Calculated properties

RPA@r2SCAN run on CuAu-ordered Al0.5Ga0.5N finished: ΔE_mix vs. F-43m GaN and F-43m AlN = 3.978 meV/atom